First-principles data

Q: What does r2SCAN give for the (100) surface of Zr6Pb2O (P4/mnc) (ending in Zr over half a plane of Zr and Zr2Pb2O)?
A: The directionally averaged tensile surface stress is 1.4 N/m.

Task: estimate the r2SCAN result for the (010) surface of SrNb8O14 (Pbam) (terminated by half a layer of O, with O beneath).
Answer: directionally averaged tensile surface stress -0.9 N/m